At the r²SCAN level, Ca2AlRhO6 (P21/c) shows an energy above hull of 24 meV/atom, a cohesive energy of 5.46 eV/atom, a states at Fermi level of 0.33 per eV per atom, an unenhanced Sommerfeld coefficient of 7.8 mJ/(mol K²) and a density of 4.77 g/cm³.
At the r²SCAN level, Au₄Ba₇Pd (Cm) shows an energy above hull of 19 meV/atom, a cohesive energy of 3.30 eV/atom, a states at Fermi level of 0.65 per eV per atom, an unenhanced Sommerfeld coefficient of 18.2 mJ/(mol K²), a density of 6.45 g/cm³ and a formation energy with spin-orbit coupling of -0.624 eV/atom.
According to r²SCAN, Ba₆Ge₅N₂ (Pmmn) has an energy above hull of 0.0 meV/atom, a cohesive energy of 3.91 eV/atom, a states at Fermi level of 0.19 per eV per atom, an unenhanced Sommerfeld coefficient of 5.9 mJ/(mol K²) and a density of 5.27 g/cm³.
According to r²SCAN, CrNa₃Pu₃S₈ (R3̄m) has an energy above hull of 25 meV/atom, a cohesive energy of 4.39 eV/atom, a states at Fermi level of 0.52 per eV per atom, an unenhanced Sommerfeld coefficient of 18.3 mJ/(mol K²), a density of 5.16 g/cm³ and a formation energy with spin-orbit coupling of -1.714 eV/atom.
At the r²SCAN level, Pd₅Y₆Zn (Cmmm) shows an energy above hull of 34 meV/atom, a cohesive energy of 4.69 eV/atom, a states at Fermi level of 0.64 per eV per atom, an unenhanced Sommerfeld coefficient of 18.1 mJ/(mol K²) and a density of 7.24 g/cm³.
According to PET-MAD, harmonic, on a structure that the potential relaxed and DFT didn't, Cu₂RuS₃ (Pca2₁) has a ratio of the lowest phonon gap's upper edge to its lower (1 if there is no gap) by a learned potential of 1.08, a zero-point energy by a learned potential of 41.1 meV per atom and a vibrational entropy at 298 K by a learned potential of 174.0 J/(mol K).
At the PBEsol+DMFT level, CoGeMg (P4/nmm) (-0.75% biaxial strain in the (001) plane) shows an electronic heat capacity coefficient γ of 4.617 mJ/(mol K²).
At the r²SCAN level, Al₂Sr₆Zn (Immm) shows an energy above hull of 81 meV/atom, a cohesive energy of 2.24 eV/atom, a states at Fermi level of 0.65 per eV per atom, an unenhanced Sommerfeld coefficient of 13.86 mJ/(mol K²) and a density of 3.00 g/cm³.
According to r²SCAN, Al₄Ge₂NiY₂ (I4/mmm) has an energy above hull of 0.0 meV/atom, a cohesive energy of 4.58 eV/atom, a states at Fermi level of 0.33 per eV per atom, an unenhanced Sommerfeld coefficient of 6.93 mJ/(mol K²) and a density of 4.93 g/cm³.
At the r2SCAN, harmonic level, ORhY₃ (Pnma) shows a ratio of the lowest phonon gap's upper edge to its lower (1 if there is no gap) by r2SCAN of 1.06, a zero-point energy by r2SCAN of 30.5 meV per atom and a vibrational entropy at 298 K by r2SCAN of 174.5 J/(mol K).
According to r²SCAN, AuCu₂Rh (P4/mmm) has an energy above hull of 74 meV/atom, a cohesive energy of 4.12 eV/atom, a states at Fermi level of 0.77 per eV per atom, an unenhanced Sommerfeld coefficient of 7.20 mJ/(mol K²), a density of 12.97 g/cm³ and a formation energy with spin-orbit coupling of 0.031 eV/atom.
At the PBEsol+DMFT level, Pt₆TaV (Cmmm) (+2.4% biaxial strain in the (001) plane, other dimensions held) shows an electronic heat capacity coefficient γ of 18.192 mJ/(mol K²).
At the r²SCAN level, GaRh2Se4 (Fd-3m) shows an energy above hull of 48 meV/atom, a cohesive energy of 3.94 eV/atom, a states at Fermi level of 0.18 per eV per atom, an unenhanced Sommerfeld coefficient of 3.01 mJ/(mol K²) and a density of 6.60 g/cm³.
According to r²SCAN, Fe₆Ga₆Tb (Immm) has an energy above hull of 0.0 meV/atom, a states at Fermi level of 0.41 per eV per atom, an unenhanced Sommerfeld coefficient of 12.5 mJ/(mol K²), a density of 8.19 g/cm³ and a net moment without 4f moments of 13.11 μB per formula unit.
According to r2SCAN+U, CrO₂₄P₆Sb₃ (R3) has a vibrational entropy (50 K) of 31 J/(mol K), a vibrational entropy (100 K) of 119 J/(mol K), a vibrational entropy (200 K) of 326 J/(mol K), a vibrational entropy (298 K) of 513 J/(mol K), a vibrational entropy (600 K) of 959 J/(mol K) and a vibrational entropy (1000 K) of 1350 J/(mol K).
According to a learned potential, quasi-harmonic to first order, at constant pressure, without any electrons' part, on a structure that the potential relaxed and DFT didn't, Au₂In₃Li₃ (R3m) has a heat capacity at constant pressure at 300 K by a learned potential of 193.6 J/(mol K).
According to r²SCAN, Al₄Co₅Fe (P4/mmm) has an energy above hull of 16 meV/atom, a cohesive energy of 4.73 eV/atom, a states at Fermi level of 0.22 per eV per atom, an unenhanced Sommerfeld coefficient of 5.2 mJ/(mol K²) and a density of 6.69 g/cm³.
When S3Sc2 (Fddd) is measured, the standard entropy is 29.5 cal/(mol K) (298 K). According to PET-OMAD-S (machine-learned potential), S₃Sc₂ (R3̄c) has a lowest optical phonon at the zone centre (negative if imaginary) of 112.5 cm⁻¹, a mean linear thermal expansion coefficient at 300 K of 8.311 10⁻⁶/K, a mean Grüneisen parameter at 300 K of 1.138, a heat capacity at constant pressure at 300 K of 113.80 J/(mol K) and an entropy at 298.15 K of 135.30 J/(mol K).
According to r²SCAN, AlAuHf (P6̄2m) has an energy above hull of 0.0 meV/atom, a cohesive energy of 5.09 eV/atom, a states at Fermi level of 0.27 per eV per atom, an unenhanced Sommerfeld coefficient of 1.92 mJ/(mol K²), a density of 12.27 g/cm³ and a formation energy with spin-orbit coupling of -0.675 eV/atom.
According to r2SCAN+rVV10, BaAu2SiSe4 (I222) has an isochoric heat capacity (50 K) of 92.8 J/(mol K), an isochoric heat capacity (100 K) of 140.8 J/(mol K), an isochoric heat capacity (200 K) of 176.0 J/(mol K), an isochoric heat capacity (298 K) of 188.0 J/(mol K), an isochoric heat capacity (600 K) of 196.0 J/(mol K) and an isochoric heat capacity (1000 K) of 198.4 J/(mol K).
According to r²SCAN, Mg₄RuY₉ (P6₃/mmc) has an energy above hull of 0.0 meV/atom, a cohesive energy of 3.76 eV/atom, a states at Fermi level of 0.85 per eV per atom, an unenhanced Sommerfeld coefficient of 28.1 mJ/(mol K²) and a density of 4.15 g/cm³.
At the r2SCAN+rVV10 level, Br₇HgRb₄ (C2/m) shows an energy above hull of 78 meV/atom, a cohesive energy of 2.62 eV/atom, a states at Fermi level of 0.05 per eV per atom, an unenhanced Sommerfeld coefficient of 1.3 mJ/(mol K²), a density of 3.99 g/cm³ and a formation energy with spin-orbit coupling of -1.412 eV/atom.
According to PBEsol+DMFT, Al₂OTi₆ (P3̄m1) has an electronic heat capacity coefficient γ of 24.156 mJ/(mol K²).
According to r²SCAN, Ta₄W₅ (P3̄m1) has an energy above hull of 0.0 meV/atom, a cohesive energy of 8.08 eV/atom, a states at Fermi level of 0.59 per eV per atom, an unenhanced Sommerfeld coefficient of 12.51 mJ/(mol K²), a density of 18.17 g/cm³ and a formation energy with spin-orbit coupling of -0.110 eV/atom.
At the r²SCAN level, Au₆HfNb₂ (R3̄m) shows an energy above hull of 27 meV/atom, a cohesive energy of 4.71 eV/atom, a states at Fermi level of 0.32 per eV per atom, an unenhanced Sommerfeld coefficient of 6.84 mJ/(mol K²), a density of 16.24 g/cm³ and a formation energy with spin-orbit coupling of -0.337 eV/atom.
Experiment gives BiMn (P63/mmc) a density of 9.013 g/cm³ (low-temperature phase (LTP), calculated from unit cell) and a formation enthalpy of -4.7 kcal/mol (298 K). At the r²SCAN level, alpha-BiMn shows an energy above hull of 0.0 meV/atom, a cohesive energy of 2.80 eV/atom, a states at Fermi level of 0.38 per eV per atom, an unenhanced Sommerfeld coefficient of 1.76 mJ/(mol K²), a density of 9.01 g/cm³ and a formation energy with spin-orbit coupling of -0.016 eV/atom.
According to r2SCAN+rVV10, Bi₂O₄Zn (C2/m) has a vibrational entropy (50 K) of 28.7 J/(mol K), a vibrational entropy (100 K) of 70.0 J/(mol K), a vibrational entropy (200 K) of 140.0 J/(mol K), a vibrational entropy (298 K) of 195.3 J/(mol K), a vibrational entropy (600 K) of 306.6 J/(mol K) and a vibrational entropy (1000 K) of 392.7 J/(mol K).
At the PBEsol+DMFT level, CoCuSn₂ (I4̄m2) shows an electronic heat capacity coefficient γ of 13.932 mJ/(mol K²).
At the r²SCAN level, Ce2RuRh3P4 (P-4m2) shows an energy above hull of 0.0 meV/atom, a cohesive energy of 5.62 eV/atom, a states at Fermi level of 0.62 per eV per atom, an unenhanced Sommerfeld coefficient of 14.5 mJ/(mol K²) and a density of 8.25 g/cm³.
At the PBEsol+DMFT level, AsMoPTa (Imm2) (-0.75% uniaxial strain along [100]) shows an electronic heat capacity coefficient γ of 3.660 mJ/(mol K²).
At the r²SCAN level, AlFeNi₃ (C2/m) shows an energy above hull of 112 meV/atom, a cohesive energy of 4.68 eV/atom, a states at Fermi level of 0.78 per eV per atom, an unenhanced Sommerfeld coefficient of 9.15 mJ/(mol K²) and a density of 7.63 g/cm³.
According to r²SCAN, Ca₂Ga₃GeIr₄ (P4̄m2) has an energy above hull of 45 meV/atom, a cohesive energy of 5.16 eV/atom, a states at Fermi level of 0.39 per eV per atom, an unenhanced Sommerfeld coefficient of 9.3 mJ/(mol K²), a density of 10.31 g/cm³ and a formation energy with spin-orbit coupling of -0.630 eV/atom.